First-principles data

r2SCAN+rVV10 predicts that CaSb2Br2 [R-3m] has a cell volume V (hexagonal axes, 15 atoms) of 513.1 Å³ and a volume per atom of 34.21 Å³. r²SCAN predicts that rhombohedral Re4S4Te3Se [R3m] has a cell volume V (hexagonal axes) of 756.9 Å³ and a number of atoms in the cell of 36. PET-MAD-S 1.6 (machine-learned potential) predicts that tetragonal HgCuAgSiS4 [I-4] has a cell volume V (16 atoms) of 332.1 Å³ and a volume per atom of 20.75 Å³. r2SCAN+rVV10 gives tetragonal SnBa4S5 [I4] a cell volume V (20 atoms) of 626.0 Å³. r²SCAN gives rhombohedral NiCu3PdSc [R3m] a cell volume V (hexagonal axes) of 238.2 Å³ and a number of atoms in the cell of 18. r2SCAN+U gives ZnCrF5 [C2/c] a cell volume V of 336.6 Å³ and a number of formula units Z of 4. r²SCAN predicts that monoclinic Pt6AsS11 [P2/m] has a cell volume V of 782.6 Å³, a number of atoms in the cell of 36 and a volume per atom of 21.74 Å³. GGA-PBEsol predicts that CoSn [Pm-3m] has a cell volume V of 29.90 Å³, a number of formula units Z of 1 and a volume per atom of 14.95 Å³. GGA-PBEsol predicts that TiSiO4 [F-43m] has a cell volume V of 493.0 Å³ and a number of formula units Z of 4. r²SCAN gives orthorhombic Hf2K2O5 [Pnna] a cell volume V of 540.7 Å³ and a number of formula units Z of 4. r²SCAN gives trigonal Zn2Pt2ZrSc [P-3m1] a cell volume V of 101.5 Å³ and a number of formula units Z of 1. SevenNet-0 (machine-learned potential) gives orthorhombic RuTiGe2O8 [Imm2] a cell volume V (24 atoms) of 248.3 Å³.